DFT results

| crystal | symmetry | functional | result |
|---|---|---|---|
| tetragonal Ta₃Al | P4/mmm, tetragonal | optB88-vdW | volume of the unit cell (Z = 1) 70.23 Å³ |
| tetragonal MgHfZn | P4/nmm, tetragonal | N12 | volume of the unit cell 112.6 Å³; number of atoms in the cell 6 |
| WMoSe2Te2 | P3m1 | PBE+D3(BJ) | volume of the unit cell 130.5 Å³; number of atoms in the cell 6; volume per atom 21.76 Å³ |
| trigonal K₂SrPbSn₂O₇ | P3, trigonal | SevenNet-0 (machine-learned potential) | volume of the unit cell 281.2 Å³; number of formula units Z 1 |
| Mg3Rh2PtIn3 | P-62m | LDA | volume of the unit cell 152.4 Å³; number of atoms in the cell 9 |
| NaNS3 | R-3c | PBEsol | volume of the unit cell (hexagonal axes, Z = 6) 546.8 Å³ |
| CuRhCl4 | P-1 | r2SCAN+rVV10 | volume of the unit cell (12 atoms) 242.4 Å³ |
| monoclinic Ag₄ScGaB₂S₈ | C2, monoclinic | PBEsol | volume of the unit cell 600.2 Å³; number of atoms in the cell 32 |
| orthorhombic RbGd₂CuSe₄ | Cmcm, orthorhombic | r2SCAN+rVV10 | volume of the unit cell (32 atoms) 847.7 Å³; volume per atom 26.49 Å³ |
| Y3AlC | Pm-3m | r2SCAN | volume of the unit cell 116.7 Å³; number of formula units Z 1 |
| trigonal BAlPSb | P3m1, trigonal | PET-OMAD-S (machine-learned potential) | volume of the unit cell 76.77 Å³; number of atoms in the cell 4 |
| LiSiNO | Pca21 | CHGNet 0.3.0 (machine-learned potential) | volume of the unit cell 160.2 Å³; number of atoms in the cell 16 |
| zinc-blende BP | F-43m | LDA | volume of the unit cell 91.03 Å³; number of atoms in the cell 8 |
| rhombohedral SrCdInSbO₆ | R3, rhombohedral | HSE06 | volume of the unit cell (hexagonal axes) 416.4 Å³; number of atoms in the cell 30; volume per atom 13.88 Å³ |
| AgP3O8 | C2/m | MACE-MPA-0 (machine-learned potential) | volume of the unit cell (Z = 2) 319.0 Å³; volume per atom 13.29 Å³ |
| hexagonal KGdPo₂ | P6₃/mmc, hexagonal | HSE06 | volume of the unit cell (Z = 2) 312.6 Å³ |
| orthorhombic Mn₃Fe₂Ni₂ | Imm2, orthorhombic | MACE-MPA-0 (machine-learned potential) | volume of the unit cell 159.3 Å³; number of atoms in the cell 14 |
| triclinic Li₄GaF₇ | P1̄, triclinic | r2SCAN+rVV10 | volume of the unit cell (12 atoms) 118.9 Å³ |
| Ta4Si3Ge | Cmmm | PBE | volume of the unit cell 259.8 Å³; number of formula units Z 2; volume per atom 16.24 Å³ |
| orthorhombic MgCuGa₂ | Cmcm, orthorhombic | r2SCAN | volume of the unit cell 254.6 Å³; number of atoms in the cell 16; volume per atom 15.91 Å³ |
| tetragonal Nb₈Ni | I4/mmm, tetragonal | PBEsol | volume of the unit cell (18 atoms) 301.3 Å³ |
| orthorhombic Ge₄Si | Imma, orthorhombic | PET-MAD-S 1.6 (machine-learned potential) | volume of the unit cell (20 atoms) 446.4 Å³ |
| trigonal Ti₃CrAl₂ | P3̄m1, trigonal | r2SCAN | volume of the unit cell 91.32 Å³; number of formula units Z 1; volume per atom 15.22 Å³ |
| rhombohedral ZnCdTi₂O₆ | R3, rhombohedral | PBEsol | volume of the unit cell (hexagonal axes) 329.3 Å³; number of formula units Z 3 |
| tetragonal Sc₅Te₄ | I4/m, tetragonal | r2SCAN | volume of the unit cell (18 atoms) 490.3 Å³ |
| monoclinic K₃MgZn₂P₃O₁₂ | C2, monoclinic | PBEsol | volume of the unit cell (42 atoms) 672.7 Å³ |
| rhombohedral PbSi₄C₅ | R3m, rhombohedral | SevenNet-l3i5 (machine-learned potential) | volume of the unit cell (hexagonal axes) 356.0 Å³; number of formula units Z 3 |
| FeCr2S4 | C2/m | PBEsol | volume of the unit cell 180.5 Å³; number of atoms in the cell 14; volume per atom 12.90 Å³ |
| rhombohedral In₂Zr(BO₃)₂ | R3̄, rhombohedral | HSE06 | volume of the unit cell (hexagonal axes, 33 atoms) 526.7 Å³; volume per atom 15.96 Å³ |
| antiperovskite Sc3InN | Pm-3m | r2SCAN | volume of the unit cell (Z = 1) 88.40 Å³ |
| orthorhombic WCoSi | Pnma, orthorhombic | r2SCAN | volume of the unit cell (12 atoms) 148.3 Å³ |
| orthorhombic YNiHfN₃ | Cmcm, orthorhombic | r2SCAN | volume of the unit cell 279.8 Å³; number of formula units Z 4; volume per atom 11.66 Å³ |